Computed values

Calculations on Hf7ZrO16 [I-4m2] with r2SCAN shifted to the HSE06 gap yield an onset of direct absorption at 1 per μm of 6.30 eV, a theoretical onset above band gap of 0.08 eV, an onset of direct absorption at 10 per μm of 6.50 eV, a direct absorption at 589 nm of 0.00 per μm and an efficiency of an ideal solar cell 0.5 μm thick by direct absorption of 0.0 %.
Calculations on UTcS$_3$ [Pnma] with r2SCAN meta-GGA yield a mean Bader basin volume (U) of 18.2 Å³, a mean Bader basin volume (Tc) of 14.2 Å³ and a mean Bader basin volume (S) of 19.9 Å³.
With r2SCAN meta-GGA, we obtain for V$_6$WMo$_3$ [P2$_1$/m] a mean Bader basin volume (V) of 11.2 Å³, a mean Bader basin volume (W) of 20.0 Å³ and a mean Bader basin volume (Mo) of 18.2 Å³.
Calculations on Ca$_2$Au$_3$Ga$_4$Sb [P$\bar{4}$m2] with r2SCAN meta-GGA yield a resistivity times mean free path along worst axis of 32.1 ×10⁻¹⁶ Ω m².
Calculations on Cd$_3$BeSeTe$_3$ [P3m1] with DFT (PBEsol) yield a hole mass (harmonic mean over directions) of 0.220 m_e, a shear modulus (Hill average) of 16.25 GPa, a Young's modulus (Hill average) of 43.64 GPa, an elastic constant C11 of 65.03 GPa and an elastic constant C12 of 34.64 GPa.
With r2SCAN meta-GGA, we obtain for the (010) surface of LaSiP3 [P21/c] (ending in P over La, from the bulk band edges) a surface electron affinity of 2.87 eV.
Calculations on C$_{N}$ in spinel Si$_3$N$_4$ with HSE06 hybrid DFT yield a transition level above valence band (+3/+1) of 0.89 eV, a transition level below conduction band (+3/+1) of 3.86 eV, a transition level above valence band (+1/0) of 1.06 eV, a transition level below conduction band (+1/0) of 3.69 eV, a transition level above valence band (0/-1) of 1.63 eV and a transition level below conduction band (0/-1) of 3.12 eV.
Calculations on Nb$_{W}$ in Sr$_3$WO$_6$ [R$\bar{3}$] (3b position, fractional coordinates 0, 0, 0.5) with HSE06 hybrid DFT yield a transition level above valence band (+1/-1) of 1.16 eV and a transition level below conduction band (+1/-1) of 3.57 eV.
With HSE06 hybrid DFT, we obtain for MgV4Sb2(PO4)6 [C2] a sizes of the largest moments within atomic spheres (V) of 2.23 μB.
With HSE06 hybrid DFT, we obtain for RaHfS$_3$ [Pnma] a theoretical least direct gap of 1.82 eV.
With r2SCAN meta-GGA, we obtain for Rh$_3$CuZn$_4$ [Cmcm] a density of 9.984 g/cm³, a mean distance to the nearest neighbour of 2.562 Å, a lattice constant a of 5.977 Å, a lattice constant b of 11.81 Å, a lattice constant c of 5.974 Å and a mean distance from the Rh site to its first shell of neighbours of 2.654 Å.
With r2SCAN meta-GGA, we obtain for TiCo$_4$Al [F$\bar{4}$3m] a site moments (Ti) of -0.65 μB and a site moments (Co) of 1.63 μB.